DFT results

compound  space group  case  functional  remark  result
aluminium selenide (Al2Se3)  Cc  hole transport  HSE06+SOC  -  thermopower S with 1e+18 carriers/cm³ at 300 K 608 μV/K; thermopower S with 1e+19 carriers/cm³ at 300 K 410 μV/K; thermopower S with 1e+20 carriers/cm³ at 300 K 218 μV/K; thermopower S with 1e+21 carriers/cm³ at 300 K 66 μV/K
SnSiSe4  P-42c  hole transport  HSE06+SOC  -  thermopower S with 1e+18 carriers/cm³ at 300 K 663 μV/K; thermopower S with 1e+19 carriers/cm³ at 300 K 465 μV/K; thermopower S with 1e+20 carriers/cm³ at 300 K 274 μV/K; thermopower S with 1e+21 carriers/cm³ at 300 K 112 μV/K
disodium calcium diphosphate (Na2CaP2O7)  P-1  conduction electrons  r2SCAN+SOC  -  thermopower S with 1e+18 carriers/cm³ at 300 K -412 μV/K; thermopower S with 1e+19 carriers/cm³ at 300 K -221 μV/K; thermopower S with 1e+20 carriers/cm³ at 300 K -72 μV/K
BiAlS3  P21/c  holes  r2SCAN+SOC  -  thermopower S with 1e+18 carriers/cm³ at 300 K 572 μV/K; thermopower S with 1e+19 carriers/cm³ at 300 K 378 μV/K; thermopower S with 1e+20 carriers/cm³ at 300 K 214 μV/K; thermopower S with 1e+21 carriers/cm³ at 300 K 96 μV/K
CuGa3P2Se2  P-4m2  hole transport  HSE06+SOC  -  thermopower S with 1e+18 carriers/cm³ at 300 K 492 μV/K; thermopower S with 1e+19 carriers/cm³ at 300 K 305 μV/K; thermopower S with 1e+20 carriers/cm³ at 300 K 154 μV/K; thermopower S with 1e+21 carriers/cm³ at 300 K 57 μV/K
C18H15AgN4O4  P-1  conduction electrons  HSE06+SOC  The electrons are so heavy that they may hop rather than move in bands, which the calculation assumes  thermopower S with 1e+18 carriers/cm³ at 300 K -743 μV/K; thermopower S with 1e+19 carriers/cm³ at 300 K -544 μV/K; thermopower S with 1e+20 carriers/cm³ at 300 K -345 μV/K; thermopower S with 1e+21 carriers/cm³ at 300 K -139 μV/K
CH4N3Rb  Pnma  holes  r2SCAN+SOC  -  thermopower S with 1e+18 carriers/cm³ at 300 K 623 μV/K; thermopower S with 1e+19 carriers/cm³ at 300 K 426 μV/K; thermopower S with 1e+20 carriers/cm³ at 300 K 234 μV/K; thermopower S with 1e+21 carriers/cm³ at 300 K 84 μV/K
lithium hexafluorostannate (Li2SnF6)  P42/mnm  conduction electrons  HSE06+SOC  -  thermopower S with 1e+18 carriers/cm³ at 300 K -461 μV/K; thermopower S with 1e+19 carriers/cm³ at 300 K -266 μV/K; thermopower S with 1e+20 carriers/cm³ at 300 K -100 μV/K; thermopower S with 1e+21 carriers/cm³ at 300 K -23 μV/K
Ca3Al3NbSi2O14  P321  electrons  r2SCAN+SOC  -  thermopower S with 1e+18 carriers/cm³ at 300 K -736 μV/K; thermopower S with 1e+19 carriers/cm³ at 300 K -537 μV/K; thermopower S with 1e+20 carriers/cm³ at 300 K -339 μV/K; thermopower S with 1e+21 carriers/cm³ at 300 K -146 μV/K
SrSn3Se4  Pm  holes  HSE06+SOC  -  thermopower S with 1e+18 carriers/cm³ at 300 K 374 μV/K; thermopower S with 1e+19 carriers/cm³ at 300 K 187 μV/K; thermopower S with 1e+20 carriers/cm³ at 300 K 49 μV/K
Ag3AsS4  P-43n  holes  r2SCAN+SOC  The undoped crystal's own electrons and holes change the coefficient by 10 μV/K or more up to 10¹⁸ per cm³ at 600 K and up to 10¹⁹ at 900 K, and the second set's often at heavier doping and lower temperature too. Those values, of which some even have their sign reversed, hang on the gap, and on giving electrons and holes the same relaxation time. r2SCAN usually makes a gap too narrow. HSE06 gives these bands a gap of 1.38 eV  thermopower S with 1e+18 carriers/cm³ at 300 K 659 μV/K; thermopower S with 1e+19 carriers/cm³ at 300 K 461 μV/K; thermopower S with 1e+20 carriers/cm³ at 300 K 267 μV/K; thermopower S with 1e+21 carriers/cm³ at 300 K 100 μV/K
Li2BaSi  Pmmn  holes  HSE06+SOC  -  thermopower S with 1e+18 carriers/cm³ at 300 K 23 μV/K; thermopower S with 1e+19 carriers/cm³ at 300 K 28 μV/K; thermopower S with 1e+20 carriers/cm³ at 300 K 59 μV/K; thermopower S with 1e+21 carriers/cm³ at 300 K 15 μV/K
SrTe3O8  P42/m  conduction electrons  HSE06+SOC  -  thermopower S with 1e+18 carriers/cm³ at 300 K -528 μV/K; thermopower S with 1e+19 carriers/cm³ at 300 K -332 μV/K; thermopower S with 1e+20 carriers/cm³ at 300 K -154 μV/K; thermopower S with 1e+21 carriers/cm³ at 300 K -48 μV/K
PbS3  P21/m  conduction electrons  HSE06+SOC  -  thermopower S with 1e+18 carriers/cm³ at 300 K -394 μV/K; thermopower S with 1e+19 carriers/cm³ at 300 K -207 μV/K; thermopower S with 1e+20 carriers/cm³ at 300 K -80 μV/K; thermopower S with 1e+21 carriers/cm³ at 300 K -17 μV/K
YNiSb  F-43m  conduction electrons  r2SCAN+SOC  The undoped crystal's own electrons and holes change the coefficient by 10 μV/K or more up to 10¹⁹ per cm³ at 600 K and up to 10²⁰ at 900 K, and the second set's often at heavier doping and lower temperature too. Those values, of which some even have their sign reversed, hang on the gap, and on giving electrons and holes the same relaxation time. HSE06 gives these bands a gap of 0.39 eV  thermopower S with 1e+18 carriers/cm³ at 300 K -611 μV/K; thermopower S with 1e+19 carriers/cm³ at 300 K -417 μV/K; thermopower S with 1e+20 carriers/cm³ at 300 K -222 μV/K; thermopower S with 1e+21 carriers/cm³ at 300 K -63 μV/K
HgZn3S4  Pmn21  conduction electrons  r2SCAN+SOC  -  thermopower S with 1e+18 carriers/cm³ at 300 K -274 μV/K; thermopower S with 1e+19 carriers/cm³ at 300 K -108 μV/K; thermopower S with 1e+20 carriers/cm³ at 300 K -29 μV/K